compound & symmetry & theory & result \\
\hline
FInO$_{4}$Se & C2/m & r²SCAN & oxygen 2p occupation number per atom 4.8; normalized first moment of the occupied O 2p projected density of states about the VBM -1.96 eV; fluorine 2p occupation number per atom 5.6; normalized first moment of the occupied F 2p projected density of states about the VBM -2.20 eV \\
C18H12CuIN6S2 & P-1 & r²SCAN+rVV10 & copper 3d occupation number per atom 9.7; normalized first moment of the occupied Cu 3d projected density of states about the VBM -0.95 eV; carbon 2p occupation number per atom 2.4; normalized first moment of the occupied C 2p projected density of states about the VBM -6.32 eV; nitrogen 2p occupation number per atom 3.3; normalized first moment of the occupied N 2p projected density of states about the VBM -5.05 eV \\
Cu3Au13 & Amm2 & r²SCAN & copper 3d occupation number per atom 9.8; band center ε_3d − E$_{F}$ of occupied Cu states -2.31 eV; gold 5d occupation number per atom 9.8; band center ε_5d − E$_{F}$ of occupied Au states -4.47 eV \\
AlInO$_{6}$W & P$\bar{3}$1c & r²SCAN & indium 5s occupation number per atom 0.5; normalized first moment of the occupied In 5s projected density of states about the VBM -5.09 eV; indium 5p occupation number per atom 0.7; normalized first moment of the occupied In 5p projected density of states about the VBM -3.58 eV; aluminum 3p occupation number per atom 0.6; normalized first moment of the occupied Al 3p projected density of states about the VBM -3.78 eV \\